[r2SCAN+U] Sr2MnUO6 (space group P21/c), at 600 K: lattice component of thermal conductivity (κ_l) = 1.8 W m⁻¹ K⁻¹, monoisotopic lattice thermal conductivity = 1.8 W m⁻¹ K⁻¹, phonon thermal conductivity for a grain size of 100 nm = 1.6 W m⁻¹ K⁻¹, phonon thermal diffusivity D_ph = 0.64 mm²/s, isochoric heat capacity Cv = 2.77 MJ/(m³ K), mode-heat-capacity-weighted average anharmonic linewidth as a percentage of frequency = 7.7
[r2SCAN] MoPdSe4 (space group P21/c): formation energy = -0.32 eV/atom
[r2SCAN with HSE06 band edges] Ag2PO3F (space group C2/c), O on F's site (remark: further charges may be stable): ZPL (e⁻ capture at q = 0) = 1.35 eV, lattice relaxation energy for electron capture by the 0 charge state = 0.74 eV, average phonon energy for electron capture in charge state 0 = 53 meV, classical ΔE_b for nonradiative electron capture at charge 0 = 0.13 eV, PL peak position for radiative electron capture by the 0 charge state = 0.61 eV, 300 K emission peak width (FWHM) for capture of a CBM electron by the 0 charge state = 0.53 eV
[r2SCAN+rVV10] Ca5SrPo6 (space group C2/m, No. 12): energy above hull (E_hull) = 5 meV/atom, E_coh = 3.96 eV/atom, D_calc = 6.07 g cm⁻³, ΔH_f (incl. SOC) = -1.537 eV/atom
[r2SCAN+rVV10] monoclinic Ba3P14(10-1)/trigonal SnS2(0001) interface: work of separation = 0.24 J m-2, closest atomic contact across the interface = 3.03 Å, interface dipole = -1.52 eV
[r2SCAN] Ba2Te2O5 (space group Pm, No. 6): m*_DOS (electrons) = 2.6 m0, N_C (300 K) = 1.1e+20 cm^-3, ΔE to next CB = 1.58 eV, hole effective mass m_h* = 1.1 m0, DOS effective mass m*_DOS (holes) = 1.7 m0, hole effective density of states (Nv) at room temperature = 5.8e+19 cm^-3
[r2SCAN] Mg8Pd2Cu (space group C2/m): intensity reflection coefficient at 450 nm = 69 %, intensity reflection coefficient at 550 nm = 79 %, intensity reflection coefficient at 633 nm = 80 %, intensity reflection coefficient at 650 nm = 80 %
[HSE06] Ga2Mg2Te2S3 (space group P-3m1, No. 164): calculated band gap = 2.27 eV
[r2SCAN] GaZnRh3Ca (space group P-6m2, No. 187): absolute value of eQV_zz/h at the gallium nucleus = 40.7 MHz, frequency of the uppermost Ga NQR line = 20.4 MHz
[r2SCAN] SnRhMnTi (space group F-43m, No. 216), Fe atom occupying a Mn lattice site, 1 out of 8 (remark: doubtful: the moment doesn't fit the electron count, so bands are partly filled on this k-mesh): M_tot per cell = 23.15 μB, largest single-site spin moment (m_max) = 3.841 μB
[HSE06+D3] LiZnP (space group F-43m): calculated direct band gap = 2.87 eV
[r2SCAN] Mg3Ni2Si3 (space group Cmcm): unscreened intraband plasma energy = 4.73 eV, minimum unscreened plasma energy over polarizations = 4.04 eV, lowest plasmon energy = 16.64 eV, localised surface plasmon Q factor (−ε_1/ε_2) for 633 nm light = 0.21, solar absorptance of an opaque sample = 39 %, luminous transmittance T_lum for a 10 nm thin film = 29 %
[r2SCAN+rVV10 and r2SCAN] Al2MgTeSe3 (space group P1, No. 1) (remark: signs depend on the cell's orientation): piezoelectric strain tensor component d31 = -1.1 pC/N, piezoelectric strain tensor component d32 = 2.6 pC/N, piezoelectric strain tensor component d33 = -1.6 pC/N, piezoelectric strain tensor component d34 = 0.7 pC/N, piezoelectric strain tensor component d35 = -1.7 pC/N, piezoelectric strain tensor component d36 = 7.8 pC/N
[r2SCAN+rVV10] Ag3InAl2Se6 (space group I-4): bulk modulus K = 58 GPa
[r2SCAN+rVV10] PbRuTeO6 (space group P-31c): formation energy = -1.23 eV/atom
[HSE06] monoclinic ZrO2 (space group P21/c), Al on Zr's site next to Ta on Zr's site (remark: the host may rearrange around Al_Zr–Ta_Zr(+2); shallow levels aren't counted): upper limit of the stable charge-state range = 2 e
[r2SCAN+rVV10] Cu2TlTeCl8 (space group P-1, No. 2): hole effective density of states (Nv) at room temperature = 1.5e+20 cm^-3, E(VB) − E(VB−1) in the spin channel of the valence-band maximum = 0.32 eV, magnitude of the VBM offset between spin channels = 0.43 eV
[HISS] InB3P3As (space group P3m1, No. 156): wavenumber of the lowest-lying optical phonon at the Brillouin zone centre (negative if imaginary) = 39.53 cm⁻¹
[r2SCAN] body-centered cubic Hg: absorptive part of the interband relative permittivity at 0.5 eV = 0.00, absorptive part of the interband relative permittivity at 0.75 eV = 0.00, absorptive part of the interband relative permittivity at 1 eV = 0.00, absorptive part of the interband relative permittivity at 1.25 eV = 0.12, absorptive part of the interband relative permittivity at 1.5 eV = 9.7, absorptive part of the interband relative permittivity at 2 eV = 28
[r2SCAN+rVV10] TcCs5O4Cl2 (space group Amm2, No. 38): a-axis hole mass m_h,a = 13 m0
[r2SCAN+U] Ru4FeSr10O20 (space group I4/m, No. 87): V_zz(Fe) = -3.26 ×10²¹ V/m², electric field gradient asymmetry η at the iron nucleus = 0.00, V_zz(Ru) = 3.86 ×10²¹ V/m², electric field gradient asymmetry η at the ruthenium nucleus = 0.59, absolute value of eQV_zz/h at the ruthenium nucleus = 42.9 MHz, frequency of the uppermost Ru NQR line = 12.1 MHz
[r2SCAN+rVV10] Sn2BaCs2Se4 (space group C2/m, No. 12): m*_h,b = 0.26 m0, hole effective mass m_h* at 9° from [100] = 1.6 m0, hole effective mass m_h* at 9° from the (001) normal = 8.2 m0
[r2SCAN] RhYGe2 (space group Cmcm, No. 63): magnetic moment per atom = 0.00 μ_B/atom
[r2SCAN] HfRb2H6 (space group Ama2, No. 40): B/G ratio = 1.93, P-wave velocity V_P = 3.57 km s⁻¹, transverse wave speed c_T = 1.98 km s⁻¹, average speed of sound = 2.20 km s⁻¹, Debye temp. = 271 K, minimum lattice contribution to the thermal conductivity = 0.71 W m⁻¹ K⁻¹